DFT results

Within r2SCAN+rVV10, K3NaPt2As4 (P-1, No. 2) is found to have a ρ of 6.20 g/cm^3, a decomposition energy (negative if stable) of 37 meV atom⁻¹ and a cohesion energy of 3.41 eV/atom.